{"compound": "ZrNbC2", "space_group": "R-3m", "system": "wavelength: 633, thickness: 10", "method": "GGA-PBEsol", "CIELAB b*": -10, "C* (CIE L*C*h)": 11, "solar absorptivity of a planar surface [%]": 49, "luminous transmittance in daylight (10 nm film) [%]": 42, "hyperbolic bandwidth [eV]": 0.00, "absolute reflectance anisotropy between polarizations at 633 nm [points]": 3}